DFT results

When MgZrF6 (space group P4/mmm) is calculated with r2SCAN, the volume of the unit cell is 133.5 Å³ and the number of atoms in the cell is 8. We ran SevenNet-l3i5 (machine-learned potential) on orthorhombic Cu2GeSe3 (space group Imm2) and found that its volume of the unit cell is 267.3 Å³ and its number of atoms in the cell is 12. We ran optB86b-vdW on W2Si (space group Fddd) and found that its volume of the unit cell (Z = 16) is 695.5 Å³. When GeZnSSe (space group P-6m2) is calculated with rev-vdW-DF2, the volume of the unit cell is 212.4 Å³ and the number of formula units Z is 2.